Simulation summary

At the MS2 level, triclinic Sn2PbSi3C4Ge2 [P1] (remark: doubtful: it includes the strain energy of another functional's geometry) shows an enthalpy of mixing ΔH_mix from the Cm end members Sn3Si3C4Ge2 and Pb3Si3C4Ge2 of 33.34 meV/atom.